According to r2SCAN, SrPt$_{2}$GeSb (P2$_{1}$/m) has a volume of the conventional unit cell of 215.0 Å³ and a number of atoms in the cell of 10.

At the PET-MAD-S 1.6+D3(BJ) (machine-learned potential) level, scheelite-type strontium molybdate(VI) (I4$_{1}$/a) shows a volume of the conventional unit cell of 345.7 Å³, a number of atoms in the cell of 24 and a volume per atom of 14.40 Å³.

At the r2SCAN level, Nb$_{4}$Ge$_{2}$C (Fd-3m) shows a volume of the conventional unit cell (Z = 16) of 1695 Å³.

At the r2SCAN level, CdAu$_{5}$Zn$_{2}$ (I4/mmm) shows a volume of the conventional unit cell (Z = 2) of 273.7 Å³ and a volume per atom of 17.10 Å³.